Calculated properties

gadolinium oxyselenide in P-3m1, 155Gd nuclear gamma resonance (NGR) spectrum
functional: r²SCAN
δ(Gd) relative to the SmPd3 source: 0.52 mm/s
Gd Mössbauer quadrupole coupling constant e²qQ: -0.33 mm/s
principal EFG component Vzz at the Gd site: -0.75 ×10²¹ V/m²
EFG asymmetry parameter η at the Gd site: 0.01

Li2BaSbP in I4mm
functional: PBEsol
lowest ω_opt(Γ) (< 0 if imaginary): 67.02 cm⁻¹